Simulation summary

crystal & symmetry & method & result \\
\hline
(NO)(SO3Cl) & P21/c & r2SCAN+D4 & volume of the conventional unit cell (28 atoms) 439.6 Å³ \\
tetragonal Fe$_6$PtAu & P4/mmm, no. 123 & PET-OMat-S (machine-learned potential) & conventional cell volume (Z = 1) 105.4 Å³; volume per atom 13.17 Å³ \\
monoclinic PaSbO$_4$ & Cm, no. 8 & r2SCAN & cell volume V (Z = 2) 165.4 Å³ \\
Zr2TiSnTe8 & P2/m & rVV10 & unit cell volume 380.8 Å³; number of atoms in the cell 12 \\